First-principles data

We ran DD-r²SCANH with spin-orbit coupling on Ba2PdO3 [Immm] and found that its excess of the least direct gap over the band gap by DD-r2SCANH is 0.47 eV.

We ran MS2 on Re3B [Cmcm] (remark: from a calculation that gave no moduli) and found that its elastic constant C11 is 634 GPa, its elastic constant C12 is 291 GPa, its elastic constant C13 is 280 GPa, its elastic constant C33 is 603 GPa, its elastic constant C44 is -43.4 GPa and its elastic constant C66 is 251 GPa.